## Ca3GaAs3 in No. 62
r2SCAN meta-GGA results
unit-cell volume (Z = 4): 687.4 Å³

## RbNaAg4Au2S4 in No. 12
DFT (PBEsol) results
unit-cell volume: 614.6 Å³
number of formula units Z: 2

## ZrCo6Si6 in No. 191
MACE-MPA-0 (machine-learned potential) results
unit-cell volume: 156.7 Å³
number of atoms in the cell: 13

## CsAgZnCl4 in No. 11
r²SCAN+rVV10 results
unit-cell volume (Z = 2): 378.6 Å³

## Rb2LuGaBrCl5 in P1
HSE06 hybrid DFT results
unit-cell volume: 332.2 Å³
number of atoms in the cell: 10

## MnGaP2O8 in No. 5
r2SCAN meta-GGA results
unit-cell volume (24 atoms): 324.6 Å³

## TaNbAl6 in P4/mmm
r2SCAN meta-GGA results
unit-cell volume: 125.6 Å³
number of atoms in the cell: 8
volume per atom: 15.70 Å³

## YFe4Al8 in I4/mmm
r2SCAN meta-GGA results
unit-cell volume: 379.9 Å³
number of formula units Z: 2
volume per atom: 14.61 Å³